First-principles data

Compound  Space group  Method  Mass density [g/cm³]  Signed distance to the hull of all other phases (positive above) [meV atom⁻¹]  Cohesive energy (E_coh) [eV per atom]
Pb3Ga4Al6GeO20  C2/m  DFT-r2SCAN  5.77  -2  5.47